DFT results

La4Pd2Zn2BC [I4/mmm] was studied in HSE06, where its cell volume V equals 468.0 Å³ and its number of formula units Z equals 2.
GeSe [R-3m] was studied in rVV10, where its cell volume V (hexagonal axes) equals 303.6 Å³ and its number of formula units Z equals 6.
Mn3Co2 [P4132] was studied in r²SCAN, where its cell volume V equals 258.8 Å³, its number of atoms in the cell equals 20 and its volume per atom equals 12.94 Å³.
Within r²SCAN, Pt4TiSi3 [Cmm2] (remark: doubtful: the cells may differ in a second way, such as a distortion that only some of them made, so their differences needn't come from the stated change) is found to have a cell volume V of 239.5 Å³, a number of formula units Z of 2 and a volume per atom of 14.97 Å³.
Within HSE06, K2GeClBr5 [I4mm] is found to have a cell volume V (18 atoms) of 568.8 Å³ and a volume per atom of 31.60 Å³.
manganese monoboride [I41/amd] was studied in r²SCAN, where its cell volume V (Z = 8) equals 134.2 Å³.
KCu3O2(AsO4)2 [C2/m] was studied in r²SCAN, where its cell volume V equals 421.1 Å³ and its number of formula units Z equals 2.
Within PBE+U, VReO4 [Cmcm] is found to have a cell volume V (48 atoms) of 523.2 Å³.
LaAl2Pb2 [P-3m1] was studied in PBEsol, where its cell volume V equals 138.0 Å³ and its number of atoms in the cell equals 5.
Na3Y2ScS6 [C2/m] was studied in r²SCAN, where its cell volume V equals 523.7 Å³ and its number of formula units Z equals 2.
Within revTPSS, Sc3BBi [Pm-3m] is found to have a cell volume V of 101.1 Å³ and a number of atoms in the cell of 5.
Ti3Mo [Immm] was studied in rMS-RPBEl, where its cell volume V (8 atoms) equals 133.9 Å³.